ordered MoTe1.5Se0.5 (space group P-6m2, No. 187), at 300 K by r²SCAN+rVV10 -> median vg (heat carriers, lowest-κ direction) 1.3 km/s, median lifetime of heat-carrying phonons along the direction of lowest thermal conductivity 140 ps
C12H14Cl2O5S (space group P-1, No. 2) by r²SCAN+rVV10 -> electric field gradient Vzz at S -20.5 ×10²¹ V/m², sulfur electric field gradient (EFG) asymmetry parameter 0.40, S quadrupolar coupling magnitude 34.4 MHz, highest zero-field quadrupole resonance frequency of the S nuclei 17.7 MHz
α-alumina, Si substituting for Al complexed with Si substituting for Al by DFT-r2SCAN -> lowest energy found relative to the nearest-neighbour configuration for defects 3.85 Å apart in charge state +2 -0.11 eV
Ti5Mo (space group Cmmm, No. 65) by BEEF-vdW -> average volume per atom 17 Å³ per atom
quartz-type boron arsenate (space group P3121, No. 152), B self-interstitial by r²SCAN with HSE06 band edges -> unpaired electron count at charge +3 0.00, unpaired electron count at charge +1 0.00, unpaired electron count at charge 0 1, unpaired electron count at charge -1 0.00
wurtzite BeO (space group P63mc), B on Be's site next to a vacancy of O by DFT-r2SCAN (remark: B_Be–v_O can rearrange into a lower defect) -> E(+1/+3) - E_VBM 2.51 eV, E(−1/+1) - E_VBM 5.92 eV
Cd8S6TeSe (space group Pm, No. 6), on the lattice of Hg8S6TeSe by DFT-r2SCAN -> calculated Eg 1.3 eV
cubic calcium hexafluorozirconate by DFT-r2SCAN -> E_form -4.1 eV per atom
cobalt tellurite (space group Pnma, No. 62) by r²SCAN+U shifted to the HSE06 gap -> direct absorption edge (α = 1 μm⁻¹) 4.16 eV, calculated absorption onset relative to the band gap 0.29 eV, direct absorption edge (α = 10 μm⁻¹) 4.83 eV, α at 589 nm (direct transitions only) 0.00 per μm, limiting efficiency of a 0.5-micrometre-thick solar cell based on the direct absorption spectrum 0.0 %
ReTeSCl4 (space group I-4, No. 82) by r²SCAN+rVV10 -> valence-band hole effective mass within the ab plane 16 m₀, mh* along c 22 m₀
CsBa2PuO6 (space group P21/c, No. 14) by r²SCAN+U -> saturation magnetic polarisation Js 0.059 T
MgZnSc4Se8 (space group F-43m, No. 216) by DFT-r2SCAN -> a 11.10 Å, volumetric mass density 4.382 g/cm^3, nearest-neighbor distance averaged over all atoms 2.567 Å
Tl2H2TeSe (space group P-1, No. 2) by HSE06+D3 -> calculated Eg 1.0 eV
Ra2La2Cu2Ti2O11 (space group P4/mmm) by r²SCAN+U -> energy above the convex hull 0.0 meV atom⁻¹, volumetric mass density 7.41 g/cm^3, formation energy with SOC -2.939 eV per atom
KW2O2Br6 (space group Immm, No. 71) by r²SCAN+U+rVV10 -> magnitude of ms(W) with SOC 0.66 Bohr magnetons, magnitude of ms(O) with SOC 0.15 Bohr magnetons
Rb4AuI2Cl (space group P2/m) by DFT-PBEsol -> calculated widest DOS gap near the Fermi level EF 3.386 eV, calculated energy gap between occupied and unoccupied states 3.386 eV
CaCoTi2O6 (space group P42/nmc, No. 137) by r²SCAN+U -> average volume per atom 11 Å³ per atom
PbFCl-type EuIF by r²SCAN+rVV10 -> spacing between the uppermost valence band and the next one of like spin 0.00 eV
Y3TiGa12 (space group P4/mmm) by DFT-r2SCAN -> L* value 85, a* 0.00, colour coordinate b* 0.00, chroma (C*ab) 0.00
NaCdInBr4 (space group P21/m, No. 11) by r²SCAN+rVV10 -> NN Cd–Br separation 2.58 Å, NN Na–Br separation 2.92 Å, NN In–Br separation 3.13 Å
calcium ruthenium trioxide (space group R-3, No. 148) by r²SCAN shifted to the HSE06 gap -> calculated absorption onset relative to the band gap 0.01 eV, direct absorption edge (α = 10 μm⁻¹) 2.39 eV, α at 589 nm (direct transitions only) 0.00 per μm, limiting efficiency of a 0.5-micrometre-thick solar cell based on the direct absorption spectrum 14.7 %
YMgPtZn (space group F-43m, No. 216) by DFT-r2SCAN -> N_4d(EF) of Y in states/(eV·Y atom) 0.98, N_5d(EF) of Pt in states/(eV·Pt atom) 0.21, N_3d(EF) of Zn in states/(eV·Zn atom) 0.011
C20H14BN (space group P21, No. 4) by r²SCAN+rVV10 -> E_form 0.0 eV per atom
yttrium fluorosulfide (space group R-3m, No. 166) by DFT-r2SCAN -> energy above the convex hull 32 meV atom⁻¹, cohesion energy 5.97 eV per atom, volumetric mass density 3.97 g/cm^3; vs expt.: YSF (hexagonal β, P63/mmc): density = 3.93 g/cm³ (293 K, directly measured, not X-ray, direct density measurement)
V4CuTe8 (space group F-43m, No. 216) by DFT-HSE06 -> calculated Eg 0.0 eV
Ba4PtLi (space group C2/m, No. 12) by DFT-HSE06 -> N(E) within ~0.2 eV of EF 0.692 states/eV per atom
Y6C3OS2 (space group C2/m) by DFT-r2SCAN -> elastic tensor component C44 90.8 GPa, elastic tensor component C55 83.8 GPa, elastic tensor component C66 66.1 GPa, elastic tensor component C15 10.9 GPa, elastic tensor component C25 -1.3 GPa, elastic tensor component C35 -3.1 GPa
YbNi2Ge2 (space group I4/mmm, No. 139) by DFT-r2SCAN -> unscreened Drude ħω_p 4.66 eV, minimum Drude plasma frequency over polarization directions 4.49 eV, lowest plasmon frequency 16.60 eV, plasmonic quality factor −ε1/ε2 at 633 nm 0.30, solar absorptance αs (opaque) 40 %, T_vis of a 10 nm film 45 %
BaRu2O8 (space group C2/m, No. 12) by r²SCAN+U -> E_form -1.1 eV per atom
aluminum monoxycarbide (space group R-3m, No. 166) by DFT-r2SCAN -> E_form -1.4 eV per atom
Sr3Nb3Mo4S14F3 (space group P1, No. 1) by DFT-r2SCAN -> volumetric mass density 4.39 g/cm^3, signed distance to the hull of all other phases (positive above) 26 meV atom⁻¹, cohesion energy 5.13 eV per atom
Sr2Cu(AsO4)2 (space group C2/m) by DFT-r2SCAN -> elastic tensor component C11 123 GPa, elastic tensor component C12 45.5 GPa, elastic tensor component C13 33.9 GPa, elastic tensor component C22 167 GPa, elastic tensor component C23 27.5 GPa, elastic tensor component C33 88.6 GPa